Task: estimate the r2SCAN+rVV10 result for C₁₄H₂₀O₂ (P1̄, triclinic).
Answer: mass density 1.23 g/cm3

Q: What does r2SCAN+rVV10 give for SnTeO₄F₂ (P4̄2₁m, tetragonal) (NSP calculation)?
A: The mass density is 5.88 g/cm3 and the E_coh is 4.06 eV per atom.